Simulation summary

Hf₃CuSi₃ in C2/m, No. 12; RPBE (remark: −0.65 eV on another face); E_ads(H) from RPBE -0.352 eV